amorphous Al52Hf32Si16 oxynitride with 10% N by r2SCAN+rVV10 (remark: a learned potential made the glass; this method failed its lab check; its conductivities tend to be low) => Allen-Feldman thermal conductivity (600 K) 1.10 W/(m K)
a-Hf₀.₄₈Y₀.₂₆Al₀.₂Zr₀.₀₆O₁.₇₇ by r2SCAN+rVV10 (remark: a learned potential made the glass; this method failed its lab check; its conductivities tend to be low) => Allen-Feldman thermal conductivity (600 K) 1.03 W/(m K)
amorphous Si84Mg16 oxynitride with 69% N by r2SCAN+rVV10 (remark: a learned potential made the glass; this method failed its lab check; its conductivities tend to be low) => Allen-Feldman thermal conductivity (100 K) 0.477 W/(m K), Allen-Feldman thermal conductivity (150 K) 0.758 W/(m K), Allen-Feldman thermal conductivity (200 K) 0.970 W/(m K), Allen-Feldman thermal conductivity (250 K) 1.13 W/(m K), Allen-Feldman thermal conductivity (400 K) 1.41 W/(m K), Allen-Feldman thermal conductivity (500 K) 1.51 W/(m K)
amorphous C67H33 at 2.518 g/cm³ by r2SCAN+rVV10 (remark: a learned potential made the glass; the glass is under strong stress; this method failed its lab check; its conductivities tend to be low) => Allen-Feldman thermal conductivity (100 K) 0.416 W/(m K), Allen-Feldman thermal conductivity (150 K) 0.756 W/(m K), Allen-Feldman thermal conductivity (200 K) 1.09 W/(m K), Allen-Feldman thermal conductivity (250 K) 1.39 W/(m K), Allen-Feldman thermal conductivity (400 K) 2.05 W/(m K), Allen-Feldman thermal conductivity (500 K) 2.32 W/(m K)
a-As₁₄Ge₅₀Se₁₀Te₂₆ by r2SCAN+rVV10 (remark: a learned potential made the glass; this method failed its lab check; its conductivities tend to be low) => Allen-Feldman thermal conductivity (100 K) 0.169 W/(m K), Allen-Feldman thermal conductivity (150 K) 0.179 W/(m K), Allen-Feldman thermal conductivity (200 K) 0.184 W/(m K), Allen-Feldman thermal conductivity (250 K) 0.186 W/(m K), Allen-Feldman thermal conductivity (400 K) 0.189 W/(m K), Allen-Feldman thermal conductivity (500 K) 0.189 W/(m K)
amorphous Nb54Hf46 oxide by r2SCAN+rVV10 (remark: a learned potential made the glass; this method failed its lab check; its conductivities tend to be low) => Allen-Feldman thermal conductivity (100 K) 0.364 W/(m K), Allen-Feldman thermal conductivity (150 K) 0.503 W/(m K), Allen-Feldman thermal conductivity (200 K) 0.608 W/(m K), Allen-Feldman thermal conductivity (250 K) 0.685 W/(m K), Allen-Feldman thermal conductivity (400 K) 0.817 W/(m K), Allen-Feldman thermal conductivity (500 K) 0.860 W/(m K)
a-Al₀.₆₁Mg₀.₂₃Sr₀.₁₆OxNy (N/(N+O) = 0.47) by r2SCAN+rVV10 (remark: a learned potential made the glass; this method failed its lab check; its conductivities tend to be low) => Allen-Feldman thermal conductivity (100 K) 0.446 W/(m K), Allen-Feldman thermal conductivity (150 K) 0.687 W/(m K), Allen-Feldman thermal conductivity (200 K) 0.864 W/(m K), Allen-Feldman thermal conductivity (250 K) 0.991 W/(m K), Allen-Feldman thermal conductivity (400 K) 1.20 W/(m K), Allen-Feldman thermal conductivity (500 K) 1.26 W/(m K)
a-As₂₃In₇S₇₀ by r2SCAN+rVV10 (remark: a learned potential made the glass; this method failed its lab check; its conductivities tend to be low) => Allen-Feldman thermal conductivity (100 K) 0.151 W/(m K), Allen-Feldman thermal conductivity (150 K) 0.165 W/(m K), Allen-Feldman thermal conductivity (200 K) 0.172 W/(m K), Allen-Feldman thermal conductivity (250 K) 0.175 W/(m K), Allen-Feldman thermal conductivity (400 K) 0.180 W/(m K), Allen-Feldman thermal conductivity (500 K) 0.181 W/(m K)
a-Hf₀.₈₈Mg₀.₁₂O₁.₈₈ by r2SCAN+rVV10 (remark: a learned potential made the glass; this method failed its lab check; its conductivities tend to be low) => Allen-Feldman thermal conductivity (600 K) 0.978 W/(m K)
a-Ge₅₀Sb₁₀Sn₅Te₃₅ by r2SCAN+rVV10 (remark: a learned potential made the glass; this method failed its lab check; its conductivities tend to be low) => Allen-Feldman thermal conductivity (100 K) 0.162 W/(m K), Allen-Feldman thermal conductivity (150 K) 0.171 W/(m K), Allen-Feldman thermal conductivity (200 K) 0.174 W/(m K), Allen-Feldman thermal conductivity (250 K) 0.176 W/(m K), Allen-Feldman thermal conductivity (400 K) 0.178 W/(m K), Allen-Feldman thermal conductivity (500 K) 0.178 W/(m K)
a-As₃₁Te₆₉ by r2SCAN+rVV10 (remark: a learned potential made the glass; this method failed its lab check; its conductivities tend to be low) => Allen-Feldman thermal conductivity (100 K) 0.128 W/(m K), Allen-Feldman thermal conductivity (150 K) 0.132 W/(m K), Allen-Feldman thermal conductivity (200 K) 0.134 W/(m K), Allen-Feldman thermal conductivity (250 K) 0.134 W/(m K), Allen-Feldman thermal conductivity (400 K) 0.135 W/(m K), Allen-Feldman thermal conductivity (500 K) 0.135 W/(m K)
amorphous Hf48Y35Al11Ti6 oxide by r2SCAN+rVV10 (remark: a learned potential made the glass; this method failed its lab check; its conductivities tend to be low) => Allen-Feldman thermal conductivity (100 K) 0.415 W/(m K), Allen-Feldman thermal conductivity (150 K) 0.577 W/(m K), Allen-Feldman thermal conductivity (200 K) 0.697 W/(m K), Allen-Feldman thermal conductivity (250 K) 0.783 W/(m K), Allen-Feldman thermal conductivity (400 K) 0.919 W/(m K), Allen-Feldman thermal conductivity (500 K) 0.961 W/(m K)
a-Ta₀.₇₃Ti₀.₁₉Zr₀.₀₈O₂.₃₆₅ by r2SCAN+rVV10 (remark: a learned potential made the glass; this method failed its lab check; its conductivities tend to be low) => Allen-Feldman thermal conductivity (100 K) 0.358 W/(m K), Allen-Feldman thermal conductivity (150 K) 0.490 W/(m K), Allen-Feldman thermal conductivity (200 K) 0.588 W/(m K), Allen-Feldman thermal conductivity (250 K) 0.662 W/(m K), Allen-Feldman thermal conductivity (400 K) 0.788 W/(m K), Allen-Feldman thermal conductivity (500 K) 0.831 W/(m K)
a-C–H (54 at.% C and 46 at.% H, 1.783 g/cm3) by r2SCAN+rVV10 (remark: a learned potential made the glass; this method failed its lab check; its conductivities tend to be low) => Allen-Feldman thermal conductivity (100 K) 0.351 W/(m K), Allen-Feldman thermal conductivity (150 K) 0.540 W/(m K), Allen-Feldman thermal conductivity (200 K) 0.698 W/(m K), Allen-Feldman thermal conductivity (250 K) 0.828 W/(m K), Allen-Feldman thermal conductivity (400 K) 1.10 W/(m K), Allen-Feldman thermal conductivity (500 K) 1.22 W/(m K)
a-Si–H (54 at.% Si and 46 at.% H, 1.951 g/cm3) by r2SCAN+rVV10 (remark: a learned potential made the glass; this method failed its lab check; its conductivities tend to be low) => Allen-Feldman thermal conductivity (100 K) 0.317 W/(m K), Allen-Feldman thermal conductivity (150 K) 0.397 W/(m K), Allen-Feldman thermal conductivity (200 K) 0.450 W/(m K), Allen-Feldman thermal conductivity (250 K) 0.488 W/(m K), Allen-Feldman thermal conductivity (400 K) 0.547 W/(m K), Allen-Feldman thermal conductivity (500 K) 0.566 W/(m K)